Calculated properties

PBE+U predicts that hexagonal Na2Li6CrO6 (P6_3cm) has a unit cell volume (Z = 2) of 329.7 Å³.
WC predicts that defect chalcopyrite CdGa2Se4 has a volume of the unit cell (Z = 2) of 354.1 Å³.
PET-OMat-S (machine-learned potential) predicts that cubic VPtSi (F-43m) has a conventional cell volume (Z = 4) of 197.5 Å³.
AM05 gives Ag2AuSn (Fm-3m) a unit cell volume (16 atoms) of 294.4 Å³ and a volume per atom of 18.40 Å³.